We ran PBEsol on Fe1 Hf1 Ni1 Si2 [I4̄m2, #119] and found that its lowest optical phonon at the zone centre (negative if imaginary) is 138.2 cm⁻¹.
We ran r2SCAN on C3 Si1 Ti1 V1 [P3m1, #156] (external pressure of 3 GPa) and found that its lowest optical phonon at the zone centre (negative if imaginary) is 105.2 cm⁻¹.
When La3As2S [Immm] is calculated with HISS, the lowest optical phonon at the zone centre (negative if imaginary) is 97.70 cm⁻¹.
We ran LDA on Ca1 Cd1 Si1 [P4/nmm, #129] and found that its lowest optical phonon at the zone centre (negative if imaginary) is 110.0 cm⁻¹.
When laitakarite (Bi₄Se₃) (-4.5% strain applied along the [11̄00] axis) is calculated with r2SCAN+D3(BJ), the lowest optical phonon at the zone centre (negative if imaginary) is 21.66 cm⁻¹.
We ran PBEsol on CuTe (copper monotelluride) [P4₂/mnm, #136] and found that its lowest optical phonon at the zone centre (negative if imaginary) is 11.70 cm⁻¹.
We ran MACE-MPA-0 (machine-learned potential) on Heusler NbCo₂Al ((001) biaxial strain, ε = +1.6%) and found that its lowest optical phonon at the zone centre (negative if imaginary) is 142.2 cm⁻¹.
We ran PET-OMat-S (machine-learned potential) on As1 B2 N1 [P4̄m2, #115] (external pressure of 4 GPa) and found that its lowest optical phonon at the zone centre (negative if imaginary) is 302.6 cm⁻¹.
When MgSnO₃ (magnesium metastannate) [P2₁/m, #11] ((001) biaxial strain, ε = +1.5%) is calculated with rVV10, the lowest optical phonon at the zone centre (negative if imaginary) is 85.21 cm⁻¹.
When ordered Ta₀.₈Nb₀.₂W [P4/mmm, #123] is calculated with r2SCAN, the lowest optical phonon at the zone centre (negative if imaginary) is 38.62 cm⁻¹.
When Br1 Lu1 Mo1 O4 [P1̄, #2] (-1.6% strain applied along the [001] axis) is calculated with PBEsol, the lowest optical phonon at the zone centre (negative if imaginary) is 40.92 cm⁻¹.
We ran HSE06+D3(BJ) on Al2 C1 [P3̄m1, #164] and found that its lowest optical phonon at the zone centre (negative if imaginary) is 311.7 cm⁻¹.
We ran PBEsol on Au1 Cu4 Zr1 [F4̄3m, #216] ((111) biaxial strain, ε = -1.6%) and found that its lowest optical phonon at the zone centre (negative if imaginary) is 108.1 cm⁻¹.
When Al2 As5 B2 In1 [R3m, #160] is calculated with PBEsol, the lowest optical phonon at the zone centre (negative if imaginary) is 34.96 cm⁻¹.
We ran PBEsol on beta-zirconium molybdate (-2.4% strain applied along the [010] axis) and found that its lowest optical phonon at the zone centre (negative if imaginary) is 58.40 cm⁻¹, its mean electronic relative permittivity is 5.061 and its long-wavelength refractive index (mean over directions) is 2.250.
When C2 Ti1 V1 [R3m, #160] is calculated with HSE06, the lowest optical phonon at the zone centre (negative if imaginary) is 240.9 cm⁻¹.
When Al2 La1 Zn2 [I4/mmm, #139] is calculated with r2SCAN, the lowest optical phonon at the zone centre (negative if imaginary) is 90.07 cm⁻¹.
When rhombohedral selenium [R3̄, #148] (external pressure of 4 GPa) is calculated with vdW-DF3-opt2, the lowest optical phonon at the zone centre (negative if imaginary) is 99.58 cm⁻¹.
We ran PBEsol on Li2 Na1 Rh3 Sn3 Zr3 [Imm2, #44] and found that its lowest optical phonon at the zone centre (negative if imaginary) is 98.12 cm⁻¹.
We ran HSE06 on Al1 N3 Sc2 [I4/mmm, #139] (under uniaxial strain of +2.25% in the [001] direction, other dimensions fixed) and found that its lowest optical phonon at the zone centre (negative if imaginary) is 62.72 cm⁻¹.
We ran r2SCAN on CsMgBiBr6 [P312] and found that its lowest optical phonon at the zone centre (negative if imaginary) is 27.51 cm⁻¹.
When GeCl₄ (germanium tetrachloride) [C2/c, #15] (external pressure of 3 GPa) is calculated with r2SCAN+D3(BJ), the lowest optical phonon at the zone centre (negative if imaginary) is 58.52 cm⁻¹.
We ran HSE06+D3 on C2 Hg1 N2 S2 [C2/m, #12] (external pressure of 2 GPa) and found that its lowest optical phonon at the zone centre (negative if imaginary) is 17.66 cm⁻¹.
We ran MACE-MPA-0 (machine-learned potential) on In1 Rh1 Te2 [R3̄m, #166] and found that its lowest optical phonon at the zone centre (negative if imaginary) is 10.59 cm⁻¹.